First-principles data

r2SCAN run on amorphous Si88Ti7Y5 oxide (remark: a learned potential made the glass) finished: form. energy = -2.972 eV atom⁻¹
r2SCAN run on Sc5MgNi4 (space group P4/mmm) finished: nearest-neighbour Sc–Ni distance = 2.69 Å, shortest Mg–Mg distance = 3.15 Å
HSE12s run on (100)-oriented RhPt8Pd2 surface (space group C2/m), 6.8 Å slab (remark: doubtful: it includes the strain energy of another functional's geometry) finished: E_surf = 1.69 J/m^2
PBEsol+SOC run on CoPd5 (space group R32), under 12 GPa pressure finished: DOS within ~0.2 eV of E_F = 1.304 states/eV per atom, largest local magnetic moment (spin contribution) = 2.107 μB, magnitude of the largest atomic orbital magnetic moment = 0.111 μB
HSE06 run on Hf2ON2 (space group P1), native nitrogen interstitial (N_i) (remark: further charges may be stable) finished: (3+/1+) charge transition level above the VBM = 1.13 eV, (3+/1+) charge transition level below the CBM = 2.03 eV, (1+/1-) charge transition level above the VBM = 1.58 eV, (1+/1-) charge transition level below the CBM = 1.59 eV
r2SCAN run on Li2TiOS2 (space group P21/c) finished: effective electron mass at 12° to the ab-plane normal = 2.1 m₀, electron effective mass at 12° from the a axis = 3.0 m₀, electron effective mass m_e* along the b direction = 12 m₀
HSE06 + spin-orbit coupling run on Sb3AsS6 (space group Pmc21) finished: intrinsic carrier density at 900 K = 2.4e+16 cm⁻³
r2SCAN run on ordered YTa0.5Nb0.5Ge (space group P-4m2) finished: logarithmic derivative of the magnetic moment with respect to volume = -0.18, modulus of hydrostatic compression = 109 GPa
r2SCAN run on FeNi2GaN (space group P4/mmm) finished: unscreened free-electron (Drude) plasma energy = 2.83 eV, lowest principal unscreened plasma frequency = 2.76 eV, energy of the lowest plasmon mode = 15.93 eV, solar absorptivity of the opaque material = 52 %, VLT (10 nm film) = 33 %, spectral width of the hyperbolic regime = 0.00 eV
HSE06 + spin-orbit coupling run on ordered CdTe0.5Se0.25S0.25 (space group I-42m), mobile holes (h⁺) finished: highest power factor normalised by the relaxation time at 300 K = 5.8 ×10¹⁰ W/(m K² s), highest power factor normalised by the relaxation time at 600 K = 22 ×10¹⁰ W/(m K² s), highest power factor normalised by the relaxation time at 900 K = 42 ×10¹⁰ W/(m K² s)
r²SCAN+rVV10 run on CaF2(110) deposited on La2Zr2O7(110) finished: interfacial work of separation = 1.10 J/m^2, minimum interfacial distance = 2.25 Å, potential step due to the interface dipole = -0.258 eV
r2SCAN run on Nb3Mn2Fe (space group P4/mmm) finished: bulk modulus = 213 GPa